DFT results

At the r²SCAN level, Mg6GaBi (Amm2) shows a DOS(E_F) (with SOC) of 0.35 per eV per atom.